MACE-MPA-0+D3(BJ) (machine-learned potential) gives Ca4Al3GaO10 in Cm a cell volume V of 414.8 Å³ and a number of atoms in the cell of 36.

r2SCAN+U gives double perovskite La2CoIrO6 a cell volume V (20 atoms) of 251.6 Å³ and a volume per atom of 12.58 Å³.

PET-OMat-S (machine-learned potential) predicts that chalcopyrite ZnSiAs2 has a cell volume V (16 atoms) of 355.9 Å³.

DFT-LDA predicts that Y3Ag2Hg3 in P-62m has a cell volume V (Z = 1) of 178.6 Å³ and a volume per atom of 22.33 Å³.